Ca3Hf2ZrN6 in C2/m by DFT (r2SCAN) → effective electron mass at 4° to the ab-plane normal 0.32 m_e, effective mass of electrons in the plane perpendicular to that direction 0.31 m_e